Calculated properties

At the PBEsol+DMFT level, tetragonal HfNbO4 (I-4m2) shows a Sommerfeld parameter γ of 36.996 mJ/(mol K²).
According to r2SCAN meta-GGA, tetragonal Ce2RuZn4 (P4/nmm) has an energy above the convex hull of 0.0 meV per atom, an energy of cohesion of 3.30 eV per atom, a D(EF) of 0.70 per eV per atom, a band-structure Sommerfeld coefficient γ_band of 11.48 mJ/(mol K²) and a mass density of 8.10 g/cm^3.
At the PBEsol+DMFT level, tetragonal Fe2AlGe (P4/mmm) shows a Sommerfeld parameter γ of 13.196 mJ/(mol K²).
According to r²SCAN+rVV10, monoclinic MnAsS4 (C2/m) has an isochoric molar heat capacity at 50 K of 20.4 J/(mol K), an isochoric molar heat capacity at 100 K of 66.0 J/(mol K), an isochoric molar heat capacity at 200 K of 117.0 J/(mol K), an isochoric molar heat capacity at 298 K of 133.2 J/(mol K), an isochoric molar heat capacity at 600 K of 145.2 J/(mol K) and an isochoric molar heat capacity at 1000 K of 148.2 J/(mol K).